{"formula": "AuRhLa2", "sg": "R3m", "xc": "LDA+SOC", "unit-cell volume (hexagonal axes) [Å³]": 310.4, "number of formula units Z": 3}
{"formula": "Bi2CaHg2Na2", "sg": "R-3m", "xc": "HSE", "unit-cell volume (hexagonal axes, Z = 3) [Å³]": 636.3}
{"formula": "Ni2NbSi2", "sg": "I4/mmm", "xc": "PET-OMat-S (machine-learned potential)", "unit-cell volume (10 atoms) [Å³]": 129.9}
{"formula": "Sn8NiLa4", "sg": "Pmm2", "xc": "r²SCAN", "unit-cell volume (13 atoms) [Å³]": 366.1}
{"formula": "NbTaLi2O6", "sg": "R-3", "xc": "GGA-PBEsol", "unit-cell volume (hexagonal axes) [Å³]": 316.6, "number of formula units Z": 3}
{"formula": "ZrBiSrCs3Te3", "sg": "P21/c", "xc": "r²SCAN", "unit-cell volume [Å³]": 1743, "number of atoms in the cell": 36, "volume per atom [Å³]": 48.43}
{"formula": "ZrTaC2", "sg": "Pmmn", "xc": "MACE-MPA-0 (machine-learned potential)", "unit-cell volume [Å³]": 96.30, "number of atoms in the cell": 8}
{"formula": "ThScAs2", "sg": "P4/mmm", "xc": "r²SCAN", "unit-cell volume [Å³]": 98.79, "number of atoms in the cell": 4}